First-principles data

orthorhombic ZnY2S4 in Pnma, #62 was studied in DFT-r2SCAN, where its volume of the unit cell (28 atoms) equals 672.6 Å³. Within OFR2, TiAgCu2 in Fm-3m is found to have a volume of the unit cell of 220.1 Å³ and a number of formula units Z of 4. monoclinic GeSSe in P2_1/m, #11 was studied in PBE+D3(BJ), where its volume of the unit cell equals 124.7 Å³ and its number of atoms in the cell equals 6. Within r2SCAN+U, orthorhombic CrCa2F6 in Pmma, #51 is found to have a volume of the unit cell (Z = 2) of 250.2 Å³. orthorhombic GaAlZn4Ba2Ge2 in Amm2, #38 was studied in BEEF-vdW, where its volume of the unit cell equals 457.8 Å³ and its number of formula units Z equals 2. Within DFT-PBEsol, orthorhombic Co4ZrHf2Si4 in Immm, #71 is found to have a volume of the unit cell (Z = 2) of 298.4 Å³ and a volume per atom of 13.56 Å³. Within r2SCAN+rVV10, 4H-tin diselenide is found to have a volume of the unit cell of 157.8 Å³ and a number of atoms in the cell of 6. Within MACE-MPA-0 (machine-learned potential), hexagonal SnAgLu in P6_3mc, #186 is found to have a volume of the unit cell (Z = 2) of 138.1 Å³ and a volume per atom of 23.01 Å³. Within DFT-r2SCAN, orthorhombic Zr3HfO8 in C222, #21 is found to have a volume of the unit cell (24 atoms) of 341.8 Å³. Mn2F5 in Cmmm was studied in r2SCAN+U, where its volume of the unit cell (Z = 2) equals 205.2 Å³ and its volume per atom equals 14.66 Å³. Within DFT-r2SCAN, trigonal WV5C3 in P3m1, #156 is found to have a volume of the unit cell of 99.57 Å³ and a number of atoms in the cell of 9. Within DFT-PBE, orthorhombic Zn3MgS3Te in Amm2, #38 is found to have a volume of the unit cell (16 atoms) of 370.4 Å³. trigonal Cd2MgAs2 in P-3m1, #164 was studied in DFT-HSE06, where its volume of the unit cell equals 111.9 Å³, its number of atoms in the cell equals 5 and its volume per atom equals 22.38 Å³. tetragonal CuCsO in I4/mmm, #139 was studied in MACE-MPA-0 (machine-learned potential), where its volume of the unit cell equals 613.9 Å³ and its number of formula units Z equals 8. PtSi2 in C2/m was studied in PET-OMat-S (machine-learned potential), where its volume of the unit cell equals 191.6 Å³, its number of formula units Z equals 4 and its volume per atom equals 15.97 Å³. 2H-niobium diselenide was studied in r2SCAN+rVV10, where its volume of the unit cell equals 135.7 Å³ and its number of formula units Z equals 2. Within DFT-r2SCAN, monoclinic TaRuAgO5 in P2_1/c, #14 is found to have a volume of the unit cell (64 atoms) of 764.2 Å³ and a volume per atom of 11.94 Å³. Within DFT-PBE, erniggliite (SnTl2As2S6) is found to have a volume of the unit cell of 297.8 Å³ and a number of formula units Z of 1. orthorhombic zinc metasilicate in Pnc2, #30 was studied in DFT-HSE06, where its volume of the unit cell (20 atoms) equals 172.9 Å³. Within PET-MAD-S 1.6+D3(BJ) (machine-learned potential), tetragonal ScB4As5 in I-4, #82 is found to have a volume of the unit cell (Z = 2) of 317.6 Å³. Within MACE-MPA-0 (machine-learned potential), orthorhombic Mn2LaSiN in Cmcm, #63 is found to have a volume of the unit cell (20 atoms) of 291.4 Å³. Within DFT-PBE, monoclinic Pd3PtSiGe3 in Pm, #6 is found to have a volume of the unit cell of 130.3 Å³, a number of formula units Z of 1 and a volume per atom of 16.29 Å³. Within HSE06+D3(BJ), trigonal Re2W2S7Se in P3m1, #156 is found to have a volume of the unit cell of 200.6 Å³, a number of formula units Z of 1 and a volume per atom of 16.72 Å³. tetragonal NbVO4 in P-42_1m, #113 was studied in CHGNet 0.3.0 (machine-learned potential), where its volume of the unit cell (12 atoms) equals 138.9 Å³.